| compound | space group | theory | remark | result |
|---|---|---|---|---|
| HgTh2N2 | I4/mmm, no. 139 | r²SCAN | - | total spin moment per formula unit 0.00 μB |
| Fe3Ni3Rh2 | Pmmm, no. 47 | r²SCAN | - | total spin moment 13.01 μB/formula unit |
| CrFePtPd | Pmm2, no. 25 | vdW-DF-cx | - | net magnetic moment 0.00 μB per formula unit |
| Cs3Rb2(SCN)5 | Cm, no. 8 | r²SCAN | - | magnetic moment 0.00 μB/formula unit |
| YbLuCo4 | I-4m2, no. 119 | GGA-PBEsol | doubtful; another spin order may be lower | net moment per formula unit 4.62 μB |
| Sc2Fe3In9 | Ama2 | GGA-PBE | - | net moment per formula unit 0.00 μB |
| FeMn2CSn | P4/mmm, no. 123 | GGA-PBEsol | another spin order may be lower | total spin moment 2.99 μB per formula unit |
| Ta2O5 | P2/m, no. 10 | r²SCAN | - | total spin moment 0.00 μB/formula unit |
| spinel ZnCr2S4 | Fd-3m | BLYP | - | total spin moment 6.00 μB per formula unit |
| VZn8 | I4/mmm, no. 139 | HISS | other calculations of this phase find no net moment | M_tot 2.12 μB per formula unit |
| CrTiS4 | Cmmm, no. 65 | GGA-PBE | another spin order may be lower | net magnetic moment 2.07 μB/formula unit |
| Y3SbO4 | P4/mmm, no. 123 | GGA-PBE | - | total spin moment per formula unit 0.00 μB |
| double perovskite La2MgGeO6 | - | HSE | - | total spin moment 0.00 μB per formula unit |
| Lu2O2(SO4) | I-42m | r2SCAN+rVV10 | - | magnetic moment per formula unit 0.00 μB |
| MgAlO(PO4) | C2/c, no. 15 | r²SCAN | - | total spin moment 0.00 μB/formula unit |
| MgHfO3 | R3c, no. 161 | HSE | - | net moment per formula unit 0.00 μB |